| crystal | symmetry | functional | result |
|---|---|---|---|
| IOF3 (iodosyl trifluoride) | P212121 | r2SCAN+SOC | magnitude of the valence-band spin splitting 8 meV; valence-band linear Rashba/Dresselhaus spin-splitting coefficient 0.07 eV Å; CB spin splitting 520 meV |
| La2ScAu4Al3 | P-4m2 | DFT-r2SCAN | calculated band gap in the presence of spin-orbit coupling 0.00 eV |